Q: What does r2SCAN give for ZrWC2 (space group P-6m2)?
A: The unit-cell volume is 45.58 Å³ and the number of formula units Z is 1.

Task: estimate the SevenNet-l3i5 (machine-learned potential) result for AlGa5N5P (space group Cm).
Answer: conventional cell volume 306.5 Å³, number of formula units Z 2 and volume per atom 12.77 Å³

Task: estimate the HSE06+D3 result for Br4C6O6Ru2 (space group C2/m).
Answer: cell volume V 731.3 Å³, number of formula units Z 2 and volume per atom 20.31 Å³

Q: What does r2SCAN+U give for La11O36V12 (space group P1)?
A: The volume of the conventional unit cell (59 atoms) is 714.5 Å³ and the volume per atom is 12.11 Å³.

Q: What does PBEsol give for La2N2Pt (space group Fmmm)?
A: The unit-cell volume is 346.3 Å³ and the number of atoms in the cell is 20.

Q: What does PBEsol give for ordered MgSn0.5Si0.5N2 (space group I-42m)?
A: The unit cell volume is 193.5 Å³, the number of atoms in the cell is 16 and the volume per atom is 12.09 Å³.

Q: What does r2SCAN give for M'-dysprosium tantalate?
A: The cell volume V is 146.4 Å³ and the number of formula units Z is 2.

Task: estimate the r2SCAN+rVV10 result for KRh2Te2 (space group I4/mmm).
Answer: cell volume (10 atoms) 244.4 Å³

Q: What does PBE give for lithium tantalate (space group Cmcm)?
A: The cell volume (20 atoms) is 290.1 Å³.

Q: What does r2SCAN+rVV10 give for Ge2LiN3 (space group Imm2)?
A: The unit-cell volume is 130.6 Å³ and the number of formula units Z is 2.

Task: estimate the HSE06 result for ordered Ge0.75Sn0.25Se0.5Te0.5 (space group P4mm).
Answer: conventional cell volume (8 atoms) 209.8 Å³

Task: estimate the PBEsol result for AsAuP (space group P2_13).
Answer: unit-cell volume (Z = 4) 223.0 Å³

Task: estimate the vdW-DF3-opt1 result for Zr4Rh4BiSb3 (space group P-43m).
Answer: unit-cell volume 250.4 Å³ and number of atoms in the cell 12

Task: estimate the PET-MAD-S 1.6+D3(BJ) (machine-learned potential) result for half-Heusler NiSbY.
Answer: unit cell volume 248.8 Å³ and number of atoms in the cell 12

Q: What does r2SCAN give for PdScZr (space group P4mm)?
A: The volume of the conventional unit cell is 119.6 Å³ and the number of atoms in the cell is 6.

Task: estimate the r2SCAN result for Be2N2Zn (space group R-3m).
Answer: volume of the conventional unit cell (hexagonal axes) 132.9 Å³ and number of formula units Z 3

Q: What does HSE06 give for Al2In2NSb3 (space group R3m)?
A: The volume of the conventional unit cell (hexagonal axes) is 645.2 Å³, the number of atoms in the cell is 24 and the volume per atom is 26.88 Å³.

Q: What does PET-OMat-S (machine-learned potential) give for N2Sc2Zr (space group R-3m)?
A: The volume of the conventional unit cell (hexagonal axes) is 218.4 Å³, the number of formula units Z is 3 and the volume per atom is 14.56 Å³.

Q: What does MACE-MPA-0 (machine-learned potential) give for Ga3Rh3Ti3V2W (space group Imm2)?
A: The conventional cell volume is 346.5 Å³ and the number of atoms in the cell is 24.

Q: What does r2SCAN+U+rVV10 give for Br8Li3MnNa3 (space group R-3m)?
A: The cell volume (hexagonal axes, Z = 3) is 1083 Å³.

Task: estimate the r2SCAN result for Pt3Au2In8 (space group Cmmm).
Answer: cell volume V 556.1 Å³, number of atoms in the cell 26 and volume per atom 21.39 Å³

Q: What does r2SCAN+rVV10 give for I3La4Pb2 (space group P-3m1)?
A: The cell volume V is 344.5 Å³ and the number of atoms in the cell is 9.

Task: estimate the r2SCAN+D3(BJ) result for HgInTeI (space group P3m1).
Answer: volume of the conventional unit cell (4 atoms) 147.1 Å³ and volume per atom 36.77 Å³

Q: What does HSE03+SOC give for ordered CsAgZn0.5Hg0.5Se2 (space group C222)?
A: The cell volume is 575.8 Å³ and the number of atoms in the cell is 20.